{"compound": "CdI2-type SiS2", "space_group": "P-3m1", "system": "at 600 K", "method": "r2SCAN+rVV10", "median speed (heat carriers along the best direction) [km/s]": 3.9, "median lifetime (heat carriers along the best direction) [ps]": 2.2}
{"compound": "YWN3", "space_group": "Ama2", "system": "300 K", "method": "r2SCAN", "median speed (heat carriers along the best direction) [km/s]": 2.7, "median lifetime (heat carriers along the best direction) [ps]": 8.9}